Computed values

Task: estimate the r2SCAN+rVV10 with HSE06 band edges result for a Br vacancy (V(Br)) in thorium nitride bromide (P4/nmm, #129) (remark: further charges may be stable).
Answer: zero-phonon energy for hole capture at a centre of charge 0 2.76 eV, Franck-Condon shift dFC for capture of a hole by a center of charge 0 0.52 eV, mean phonon energy of the q → q + 1 hole-capture transition with q = 0 42 meV, lower bound on the Huang–Rhys factor S for hole capture in charge state 0 12.3, classical barrier ΔEb for non-radiative hole capture in the 0 charge state 2.41 eV and emission maximum assuming radiative hole capture by a center of charge 0 2.24 eV